Calculated properties

Within HSE06+D3(BJ), In3Ga5Se5S3 (P3m1) (+0.75% biaxial strain in the (0001) plane) is found to have a theoretical smallest direct gap of 1.504 eV.